Simulation summary

PBEsol+DMFT gives TiIr2Ni (I-4m2) an electronic heat capacity coefficient γ of 11.460 mJ/(mol K²).
PBEsol+DMFT gives HfTiSe2Te2 (P2/m) (-2% uniaxial strain along [010]) an electronic heat capacity coefficient γ of 4.308 mJ/(mol K²).
PBEsol+DMFT predicts that Ni9InSn2 (P4/mmm) has an electronic heat capacity coefficient γ of 45.55 mJ/(mol K²).
PBEsol+DMFT gives Hf2Ti2O (P4/mmm) (-1% [110] uniaxial strain) an electronic heat capacity coefficient γ of 10.120 mJ/(mol K²).
PBEsol+DMFT predicts that Co8Ge (I4/mmm) has an electronic heat capacity coefficient γ of 147.06 mJ/(mol K²).
PBEsol+DMFT gives MnRuSi2 (P2_1) an electronic heat capacity coefficient γ of 20.536 mJ/(mol K²).
PBEsol+DMFT gives C14 Laves phase TaCo2 an electronic heat capacity coefficient γ of 12.540 mJ/(mol K²).
PBEsol+DMFT predicts that dicobalt germanide (Co2Ge) (Pnma) has an electronic heat capacity coefficient γ of 18.792 mJ/(mol K²).
PBEsol+DMFT gives SmNi2P2 (Fmmm) an electronic heat capacity coefficient γ of 4.490 mJ/(mol K²).
PBEsol+DMFT gives 1T-TiTe2 (P-3m1) (-1% uniaxial strain along [11-20]) an electronic heat capacity coefficient γ of 3.834 mJ/(mol K²).
PBEsol+DMFT predicts that ordered Zr1.5Ti0.5WSi2 (Amm2) has an electronic heat capacity coefficient γ of 3.760 mJ/(mol K²).
PBEsol+DMFT predicts that V5Fe3 (Cmmm) (remark: doubtful: the result may owe much to the strain of another method's geometry) has an electronic heat capacity coefficient γ of 31.328 mJ/(mol K²).
PBEsol+DMFT gives TaNb2WTe8 (P-6m2) an electronic heat capacity coefficient γ of 28.04 mJ/(mol K²).
PBEsol+DMFT gives a slab cut parallel to the (001) plane of NiCuTe (with a thickness of about 12 Å, orientation given in the ordered crystal's own axes) an electronic heat capacity coefficient γ of 5.997 mJ/(mol K²).
PBEsol+DMFT predicts that TaVPt6 (Cmmm) ((001) in-plane biaxial strain of +2.4%, no out-of-plane cell relaxation) has an electronic heat capacity coefficient γ of 18.192 mJ/(mol K²).
PBEsol+DMFT gives LaNiCuSi2 (P4/nmm) an electronic heat capacity coefficient γ of 4.550 mJ/(mol K²).